Formula  Space group  Functional  Remark  Result
ordered Mg0.5Zn0.5Se  Pmc21  DFT (r2SCAN)  -  unit cell volume 196.2 Å³; number of atoms in the cell 8
Mg1 N1 Ni1  P4/mmm  DFT (r2SCAN)  -  volume of the conventional unit cell 34.35 Å³; number of formula units Z 1
Mo1 W1  Cmmm  DFT (PBEsol)  -  conventional cell volume 185.2 Å³; number of formula units Z 6
Al1 Ga1 In2 Sb4  R3m  PBE+D3(BJ)  -  unit cell volume (hexagonal axes) 775.5 Å³; number of formula units Z 3
B2 Cs2 Li1 Nd1 O6  Pbcm  DFT (r2SCAN)  -  conventional cell volume 745.0 Å³; number of atoms in the cell 48; volume per atom 15.52 Å³
vacancy-ordered double perovskite Rb2PdCl6  Fm-3m  DFT (PBE)  -  cell volume V 1063 Å³; number of atoms in the cell 36
Au1 Cu1  Pm-3m  AM05  -  cell volume V 28.16 Å³; number of formula units Z 1; volume per atom 14.08 Å³
Zn5S4Te  I-4m2  TM  doubtful: the cell isn't fully relaxed  unit cell volume 417.9 Å³; number of formula units Z 2
F7 Ga1 Hf1  Cmme  DFT (r2SCAN)  -  cell volume V (Z = 4) 425.5 Å³
Mg1 N2 Sn1  Pmc21  r2SCANh  -  cell volume 110.1 Å³; number of formula units Z 2; volume per atom 13.76 Å³
F2 H1 P1  P-1  r2SCAN+D4  -  cell volume (8 atoms) 109.4 Å³
P1 Ru1 Ta1  F-43m  LAK  -  unit cell volume (12 atoms) 202.7 Å³
Hf1 Mo1 O6 Pb1  F-43m  DFT (PBEsol)  -  unit-cell volume (Z = 4) 501.6 Å³
α-GaGeTe  -  vdW-DF-cx  -  volume of the conventional unit cell (hexagonal axes) 496.1 Å³; number of atoms in the cell 18; volume per atom 27.56 Å³
Hf3 N2 Zn1  P63/mmc  DFT (r2SCAN)  -  conventional cell volume (Z = 2) 169.9 Å³; volume per atom 14.16 Å³
Au1 Br5 Li4  R3m  DFT (r2SCAN)  -  unit cell volume (hexagonal axes, Z = 3) 776.4 Å³
As1 Li1 W1  F-43m  r2SCAN+rVV10  -  unit-cell volume (Z = 4) 197.4 Å³
Cr1 Ga2 S4  C2/m  r2SCAN+rVV10  -  cell volume V 281.5 Å³; number of atoms in the cell 14
K4 O5 Te1  I4  DFT (r2SCAN)  -  unit-cell volume 357.2 Å³; number of atoms in the cell 20
ilmenite MgTiO3  -  DFT (r2SCAN)  -  volume of the unit cell (hexagonal axes, Z = 6) 306.9 Å³; volume per atom 10.23 Å³
Ba2 Pd1 Se1  R-3m  DFT (PBEsol)  -  unit cell volume (hexagonal axes) 409.6 Å³; number of formula units Z 3
Ni  -  MACE-MPA-0 (machine-learned potential)  -  unit cell volume 43.66 Å³; number of atoms in the cell 4; volume per atom 10.92 Å³
CoTaTe2  P21/c  optB88-vdW  -  unit cell volume (16 atoms) 369.6 Å³
Mg3Rh2Pd  Cmmm  DFT (r2SCAN)  -  conventional cell volume (12 atoms) 179.9 Å³